Computed values

Ba14AcBi7In6O42 (R-3) by r²SCANh -> unit cell volume (hexagonal axes) 3228 Å³, number of atoms in the cell 210
KB2SbO6 (R-3) by SevenNet-0 (machine-learned potential) -> unit cell volume (hexagonal axes) 392.1 Å³, number of atoms in the cell 30
Li6O6Pu (R-3m) by r²SCAN -> unit cell volume (hexagonal axes) 439.5 Å³, number of formula units Z 3
AgLiSn2Te3 (R3m) by r²SCAN -> unit cell volume (hexagonal axes) 607.5 Å³, number of formula units Z 3